First-principles data

| formula | space group | system | theory | result |
|---|---|---|---|---|
| Hf2Zr | I4/mmm, No. 139 | - | r²SCAN | hafnium 5d density of states at the Fermi energy per eV per hafnium atom 1.05; zirconium 4d density of states at the Fermi energy per eV per zirconium atom 1.34 |
| YMg2Co | P-1, No. 2 | - | r²SCAN | worst-axis ρ0λ 39.7 ×10⁻¹⁶ Ω m² |
| Pt2NiIn | I4/mmm | - | r²SCAN | atomic volume 15.2 Å3/atom |
| Hf6FeCo | Amm2, No. 38 | - | r²SCAN | nearest-neighbour bond length d(Hf–Co) 2.58 angstrom; nearest-neighbour bond length d(Hf–Fe) 2.59 angstrom |
| SrIrCl6 | C2/c, No. 15 | at 300 K | r2SCAN+rVV10 | lattice thermal conductivity κL in the a direction 0.70 W/m-K; κph ∥ b 0.58 W/m-K; phonon thermal conductivity parallel to c 0.92 W/m-K |
| LaRu2IrB2 | Cmmm, No. 65 | - | r²SCAN | atomic volume 13.6 Å3/atom |
| cesium hexabromouranate(V) | R-3m, No. 166 | - | HSE | calculated energy band gap 2.74 eV |
| NbSbF10 | P-1, No. 2 | - | r2SCAN+rVV10 | B/G 1.65; longitudinal sound velocity 2.64 km/s; vt 1.53 km/s; vm 1.69 km/s; θD 208 K; minimum lattice thermal conductivity κ_min 0.54 W/m-K |
| NbPdZn2(110) surface | P4/mmm, No. 123 | 6.1 Å film | r²SCAN | E_surf 1.80 J/m^2 |
| Cs2CdCrS4 | Fddd, No. 70 | - | r2SCAN+rVV10 | nearest-neighbour bond length d(Cr–S) 2.20 angstrom; nearest-neighbour bond length d(Cd–S) 2.51 angstrom; nearest-neighbour bond length d(Cs–S) 3.52 angstrom |
| YRh5 | P6/mmm, No. 191 | - | r²SCAN | plasma frequency ωp 5.26 eV; vF,rms 3.86 ×10⁵ m/s; electrical resistivity times electron MFP 7.51 ×10⁻¹⁶ Ω m²; min. plasma freq. 4.93 eV; ħω_p (max) 5.88 eV; resistivity–mean free path product along the best axis 5.92 ×10⁻¹⁶ Ω m² |
| ZnSe(110)/Sr3P4(110) stack, fit 2 | - | - | r2SCAN+rVV10 with HSE06 band edges | valence band lineup (film measured from the substrate) -1.21 eV; conduction band lineup (film measured from the substrate) -0.365 eV |